crystal, space group, method, remark, result
hexagonal GaTi₂, P6₃/mmc, BEEF-vdW, -, net moment 0.00 μB/formula unit
UPdAs2, P4/nmm, PBEsol+SOC, another spin order may be lower, net moment per formula unit 0.95 μB
cubic Cs₂F₆FeNa, Fm3̄m, GGA-PBEsol, other calculations of this phase find no net moment, net moment per formula unit 5.0 μB
rhombohedral Ir₄Sc₃V, R3̄m, TM, another spin order may be lower, net magnetic moment 2.00 μB per formula unit